DFT results

## Mn₄Zn₃GaPb₄ (Amm2)
HSE06 results
remark: not the ground state
energy of formation: 0.04 eV per atom

## V₃Si₂O₈ (P2₁/c)
HSE06 results
energy of formation: -2.77 eV per atom

## BaInNb₂N₅ (P2₁)
r2SCAN results
energy of formation: -0.85 eV per atom

## Pd₄In₃ (I4/mmm)
PBEsol results
energy of formation: -0.40 eV per atom